First-principles data

We ran r²SCAN+rVV10 with HSE06 band edges on Cd on Te's site in MgCd3Te4 (space group Amm2) (site 4d at 0 0.25 0.88) (remark: further charges may be stable) and found that its zero phonon line (electron capture at charge +1) is 0.98 eV, its relaxation energy (electron capture at charge +1) is 0.85 eV, its mean phonon energy (electron capture at charge +1) is 8 meV, its lower bound on the Huang Rhys factor (electron capture at charge +1) is 111.5 and its classical barrier to nonradiative capture (electron capture at charge +1) is 0.00 eV.
When a cesium vacancy defect in tetragonal CsNaTe (space group P4/nmm) is calculated with r²SCAN+rVV10 with HSE06 band edges (remark: further charges may be stable), the zero phonon line (electron capture at charge 0) is 2.35 eV, the relaxation energy (electron capture at charge 0) is 0.45 eV, the mean phonon energy (electron capture at charge 0) is 15 meV, the lower bound on the Huang Rhys factor (electron capture at charge 0) is 30.4, the classical barrier to nonradiative capture (electron capture at charge 0) is 2.02 eV and the emission peak if radiative (electron capture at charge 0) is 1.90 eV.